compound  space group  system  functional  phonon contribution to the electrical resistivity at room temperature at the r2SCAN level, with any spin-orbit coupling (SOC) correction included [micro-ohm cm]  electron mean free path λ at room temperature (r2SCAN, with any SOC correction) [nm]
Sr₂As  R-3m  spin-orbit: if heavy  phonons alone in r2SCAN, at 300 K  61.92  8.0